First-principles data

Task: estimate the r2SCAN+rVV10 result for Rb3TlCl4 [R-3m].
Answer: volume of the unit cell (hexagonal axes, Z = 3) 691.7 Å³ and volume per atom 28.82 Å³

Task: estimate the AM05 result for K2CuFeCl6 [P4/mmm].
Answer: volume of the unit cell (Z = 1) 231.6 Å³